rutile tin dioxide (P4₂/mnm, No. 136), point defect Y_Sn | r²SCAN, against HSE06's band edges | acceptor ionization energy 0.87 eV | depth of the defect's deepest level from the nearer band edge 0.87 eV | defect-related photoluminescence (PL) peak energy 0.90 eV | classical capture barrier height in the configuration coordinate diagram 0.19 eV
AgMg2GaTe4 (I-42m), Co on Ga's site | r²SCAN+rVV10, against HSE06's band edges | acceptor ionization energy 0.56 eV | depth of the defect's deepest level from the nearer band edge 0.56 eV
Mg₂PN₃ (Cmc2₁, No. 36), point defect Ag_Mg | r²SCAN, against HSE06's band edges | acceptor ionization energy 1.52 eV | depth of the defect's deepest level from the nearer band edge 1.52 eV
ordered Mg₀.₇₅Cd₀.₂₅Se (I4̄2m, No. 121), point defect Li_Mg | r²SCAN+rVV10, against HSE06's band edges | acceptor ionization energy 0.91 eV | depth of the defect's deepest level from the nearer band edge 0.91 eV
Na₂Y₁₄RhO₁₄I₁₄Br₅ (P1̄, No. 2), point defect Ca_Y | r²SCAN, against HSE06's band edges | acceptor ionization energy 0.46 eV | depth of the defect's deepest level from the nearer band edge 0.46 eV | acceptor-related emission peak energy 1.34 eV | classical capture barrier height in the configuration coordinate diagram 1.51 eV
ordered In₀.₅Al₀.₅P (P4̄m2, No. 115), point defect Oᵢ | r²SCAN, against HSE06's band edges | acceptor ionization energy 1.68 eV | depth of the defect's deepest level from the nearer band edge 0.59 eV